Q: What does r²SCAN give for ZnSr₃Si₂ [P2₁/c]?
A: The field gradient Vzz (Zn) is -14.4 ×10²¹ V/m², the field gradient's asymmetry (Zn) is 0.03, the quadrupole coupling size (Zn) is 42.6 MHz and the highest NQR line (Zn) is 12.8 MHz.

Q: What does r²SCAN give for cubic perovskite cesium magnesium trichloride [Pm-3m] (at 4 gigapascals)?
A: The lowest optical phonon at the zone centre (negative if imaginary) is 100.5 cm⁻¹, the mean electronic relative permittivity is 2.990, the long-wavelength refractive index (mean over directions) is 1.729 and the birefringence (extraordinary less ordinary index) is 0.000.